First-principles data

| crystal | symmetry | system | method | remark | result |
|---|---|---|---|---|---|
| orthorhombic aluminium orthovanadate | Cmcm | - | DFT-PBEsol | doubtful | electron band mass 2.27 m_e |
| trigonal F6 Li1 Si1 Tl1 | P312 | - | DFT-r2SCAN | - | main component V_zz of the EFG tensor at Li 0.038 ×10²¹ V/m²; electric field gradient asymmetry η at the lithium nucleus 0.00; unsigned quadrupole coupling constant (QCC) of Li 0.037 MHz; highest nuclear quadrupole resonance frequency of lithium 0.019 MHz; main component V_zz of the EFG tensor at Tl -9.94 ×10²¹ V/m²; electric field gradient asymmetry η at the thallium nucleus 0.00 |
| orthorhombic Cu1 Ru1 Zn1 Zr1 | Pmmm | - | DFT-r2SCAN | - | density 8.863 g/cm³; ⟨d_NN⟩ 2.654 Å; lattice parameter a 3.627 Å; lattice constant b 3.874 Å; lattice parameter c 4.283 Å; avg. NN distance at the Cu site (14 neighbors) 2.903 Å |
| LaTaO4 | Cmc21 | (110) surface, ending in O over La | DFT-r2SCAN | - | E_SS − E_V (filled surface states) 0.18 eV; scalar surface stress ½ Tr f (positive if tensile) 0.0 N/m |
| tetragonal Ga4 Ir3 Ni1 | I4/mmm | - | DFT-r2SCAN | - | calculated band gap with SOC 0.00 eV |
| rhombohedral Ce1 Cl1 F1 I1 | R3m | - | r2SCAN+rVV10 | - | energy separation to the next conduction band of the same spin 0.00 eV; valence-band density-of-states effective mass 43 m_e; N_v at 300 K 7.2e+21 cm^-3; valence-band separation E_v1 − E_v2 within the VBM spin channel 0.00 eV |
| tetragonal Au1 Sb4 Sn5 | I4/mmm | - | DFT-r2SCAN | - | lattice parameter a 4.286 Å; lattice parameter c 30.16 Å; density 7.657 g/cm³; ⟨d_NN⟩ 2.960 Å; minimum atomic pair distance r_min 2.794 Å |
| rhombohedral Ce1 Cl6 In2 Tl1 | R3 | - | r2SCAN+U | - | valence-band separation E_v1 − E_v2 within the VBM spin channel 0.73 eV; absolute energy difference between the majority- and minority-spin VBMs 0.72 eV |
| alpha-Al2O3 | R-3c | F on O's site next to La on Al's site | DFT-HSE06 | - | complex binding energy (> 0 is attractive) for E_F at midgap 0.43 eV; complex binding energy (> 0 is attractive) for neutral pair from neutral constituents 1.16 eV |
| (110)-oriented L12 TaIr3 surface | - | top layer a half layer of Ir, then TaIr | DFT-r2SCAN | - | surface formation energy 3.43 J/m^2 |
| pyrite-type copper ditelluride | - | - | PBEsol + spin-orbit coupling | - | Fermi velocity v_F (rms) 0.42 ×10⁶ m/s; Allen–Dynes logarithmically averaged phonon energy 9.6 meV; λ-weighted rms phonon frequency √⟨ω²⟩ 11 meV; electron-phonon coupling constant λ times mean square phonon energy 63 meV²; phonon energy at which the cumulative electron-phonon coupling λ(ω) reaches half its total 9.0 meV; ħω_max 18 meV |
| weberite-type Na2ZnAlF7 | - | holes | HSE06 + spin-orbit coupling | - | thermopower at 300 K for a doping level of 1e+18 cm⁻³ 653 μV/K; thermopower at 300 K for a doping level of 1e+19 cm⁻³ 455 μV/K; thermopower at 300 K for a doping level of 1e+20 cm⁻³ 263 μV/K; thermopower at 300 K for a doping level of 1e+21 cm⁻³ 100 μV/K |
| rhombohedral Mg2 P2 Se6 | R-3 | temp. 300 K | r2SCAN+rVV10 | - | single-grain lattice thermal conductivity κ_l (a axis, 100 nm grain) 4.2 W m-1 K-1; κ_L along b in a single 100 nm grain 4.2 W m-1 K-1; lattice contribution to the thermal conductivity along c within one grain of size 100 nm 0.63 W m-1 K-1 |
| C5H7N3S | P21/c | - | r2SCAN+rVV10 | - | main component V_zz of the EFG tensor at S -21.4 ×10²¹ V/m²; electric field gradient asymmetry η at the sulfur nucleus 0.87; unsigned quadrupole coupling constant (QCC) of S 35.9 MHz; highest nuclear quadrupole resonance frequency of sulfur 20.1 MHz |
| tetragonal copper aluminium disulphide | P-4m2 | temp. 300 K | DFT-r2SCAN | - | lattice thermal conductivity κ_L 11 W m-1 K-1; monoisotopic lattice thermal conductivity 11 W m-1 K-1; lattice thermal conductivity including grain-boundary scattering (100 nm grains) 4.9 W m-1 K-1; lattice contribution to the thermal diffusivity 5.6 mm²/s; isochoric heat capacity Cv 1.96 MJ/(m³ K); anharmonic phonon line width in % of frequency (heat-capacity-weighted average) 2.7 |
| hexagonal In1 Pd3 Pt3 | P6_3/m | - | DFT-r2SCAN | - | In 5p electron count per atom (filled states) 2.1; barycentre of the filled part of the In 5p band referenced to the Fermi energy -4.24 eV |
| y-YPS | - | - | DFT-r2SCAN | - | c_v at 298 K 0.542 J g⁻¹ K⁻¹ |
| triclinic C10H6Te2 | P-1 | - | r2SCAN+rVV10+SOC | - | calculated E_gap 2.22 eV |
| Ba7Ta8O24 | Pm-3m | - | DFT-r2SCAN | - | atomic volume 13.8 Å3/atom |
| (001)-oriented monoclinic F1 Ga1 O4 S1 surface | C2/c | top layer a half layer of Ga, then O, from the bulk band edges | DFT-HSE06 | - | CBM depth below vacuum 4.41 eV |
| rhombohedral As(0001) with a tetragonal ZrS(001) overlayer | - | - | r2SCAN+rVV10 | - | work of separation W_sep 0.489 J/m^2; minimum interfacial distance 2.90 Å; work function of ZrS minus that of As -0.971 eV |
| monoclinic Ag3 F1 S1 | C2/m | - | DFT-HSE06 | - | calculated E_gap 0.60 eV |
| beta-zinc diphosphide | P2_1/c | - | DFT-r2SCAN | - | average energy of the polar longitudinal-optic modes 31 meV |
| SrGa2P2 | R-3m | electrons | HSE06 + spin-orbit coupling | - | thermopower at 900 K for a doping level of 1e+18 cm⁻³ -106 μV/K; thermopower at 900 K for a doping level of 1e+19 cm⁻³ -430 μV/K; thermopower at 900 K for a doping level of 1e+20 cm⁻³ -274 μV/K; thermopower at 900 K for a doping level of 1e+21 cm⁻³ -108 μV/K |
| rhombohedral YOF(0001) with a tetragonal HfH2(101) overlayer | - | - | r2SCAN+rVV10 | this method failed a lab check: work of separation | work of separation W_sep 0.48 J/m^2 |
| IrBi2 | C2/m | (001) surface, 17.5 Å film | vdW-DF-C09 | - | electron work function 3.87 eV |
| orthorhombic Br5 Cu1 K2 Tl1 | Cmc2_1 | - | r2SCAN+U+rVV10 | - | magnetization M 0.00 μB per atom |
| tetragonal magnesium gallium sulfide | I-4 | - | DFT-r2SCAN | - | single-crystal elastic constant C11 63.5 GPa; single-crystal elastic constant C12 28.4 GPa; single-crystal elastic constant C13 37.7 GPa; single-crystal elastic constant C33 62.8 GPa; single-crystal elastic constant C44 37.3 GPa; single-crystal elastic constant C66 30.7 GPa |
| trigonal Pb1 S1 Se3 Zn3 | P3m1 | at the lattice parameters of CdZn3SSe3 | DFT-HSE06 | - | lowest q = 0 optical phonon frequency ν_opt (minus sign if imaginary) -28.00 cm^-1 |
| Ag2S | Cmcm | electrons | HSE06 + spin-orbit coupling | - | thermopower at 900 K for a doping level of 1e+18 cm⁻³ -576 μV/K; thermopower at 900 K for a doping level of 1e+19 cm⁻³ -381 μV/K; thermopower at 900 K for a doping level of 1e+20 cm⁻³ -205 μV/K; thermopower at 900 K for a doping level of 1e+21 cm⁻³ -103 μV/K |
| tetragonal Ag2 Ca1 O12 V4 | P4/nbm | - | r2SCAN + spin-orbit coupling | The holes are so heavy that they may hop rather than move in bands, which the calculation assumes | c-axis electrical conductivity per relaxation time σ/τ of the undoped material at 900 K 2.4e-05 ×10¹⁸ per Ω m s |
| hexagonal Fe2 Gd2 I1 | P6_3/mmc | - | DFT-r2SCAN | - | density 7.42 g/cm³ |